Computed values

HSE06 run on ScMoO4F (space group P4/nmm) finished: cell volume V = 207.6 Å³, number of formula units Z = 2
RPBE run on Cd4MgZn3Te8 (space group I-4m2) finished: cell volume = 1130 Å³, number of formula units Z = 2
OFR2 run on silicon(IV) selenide (SiSe2) (space group I-42d) finished: unit-cell volume = 307.2 Å³, number of formula units Z = 4
PBE run on yttrium monoaluminate (YAlO3) (space group C2/m) finished: unit cell volume = 241.2 Å³, number of atoms in the cell = 20, volume per atom = 12.06 Å³
r²SCAN run on Mg3Y3Au2Ag (space group P-62m) finished: unit cell volume = 205.7 Å³, number of formula units Z = 1, volume per atom = 22.86 Å³
r²SCAN run on Li3La3Bi4 (space group I-43d) finished: cell volume V (Z = 4) = 1080 Å³
r²SCAN run on Ba2Sm2Zn2MnFeO10 (space group P-4m2) finished: unit-cell volume (Z = 2) = 472.7 Å³, volume per atom = 13.13 Å³
r2SCAN+U run on strontium manganese trioxide (SrMnO3) (space group P63/mmc) finished: volume of the unit cell (40 atoms) = 451.6 Å³
r2SCAN+U run on Ce3VO6 (space group R-3) finished: unit cell volume (hexagonal axes) = 906.0 Å³, number of formula units Z = 6, volume per atom = 15.10 Å³
r²SCAN run on K4AuI2Cl (space group Cmmm) finished: volume of the unit cell = 639.1 Å³, number of formula units Z = 2
r²SCAN run on Ba3Si2GeO9 (space group R-3m) finished: unit cell volume (hexagonal axes, Z = 3) = 548.4 Å³, volume per atom = 12.19 Å³
SevenNet-l3i5 (machine-learned potential) run on In2BN3 (space group P63mc) finished: unit cell volume = 152.3 Å³, number of atoms in the cell = 12, volume per atom = 12.69 Å³